Within derived from HSE06 and from an estimate of the branch point (r2SCAN), CdIn2GeN4 in I-42m, tetragonal is found to have a shifted branch-point energy relative to the conduction band minimum of 0.64 eV.